orthorhombic Zr₂PdZn₃ (Fmmm, No. 69) by r²SCAN => plasma frequency 4.25 eV, rms Fermi velocity 4.76 ×10⁵ m/s, resistivity times mean free path 13.4 ×10⁻¹⁶ Ω m², lowest plasma frequency 2.48 eV, highest plasma frequency 6.42 eV, resistivity times mean free path along best axis 6.15 ×10⁻¹⁶ Ω m²